Simulation summary

Within a thermal average over PBEsol's bands (fitted to HSE06's), zinc-blende MgSe in F-43m is found to have an electron conductivity effective mass (HSE06) of 0.218 mₑ.